Calculated properties

Q: What does r2SCAN+rVV10 shifted to the HSE06 gap give for Br8 Ca3 Sn1 in R-3m?
A: The n(E ⊥ c) at 589 nm is 2.01 and the refractive index along the c axis at 589 nm is 1.94.